At the DFT code (PBE, five facets) level, VRu (B$_{2}$) at ruthenium richness 1 shows a relative surface area of {100} faces of 48.1 % and a mean work function of 4.32 eV.

According to VASP (PBEsol), ZrN (B$_{1}$) at nitrogen richness 0.5 has a relative surface area of {100} faces of 99.1 %, a mean work function of 2.47 eV and a scatter in the work function φ of 452 meV.